Computed values

InCdMgLiTe₄ (I-4, no. 82) by HSE => total spin moment 0.00 μB per formula unit
Cr2OSBr2 (Pmm2) by LDA+U (remark: another spin order may be lower) => magnetic moment 6.0 μB/formula unit
Mn₄AsPo₃ (P-6m2, no. 187) by r²SCAN => total magnetic moment 0.00 μB per formula unit
SnCo₂Hf₂ (P4/mbm, no. 127) by GGA-PBE => net magnetic moment 0.00 μB per formula unit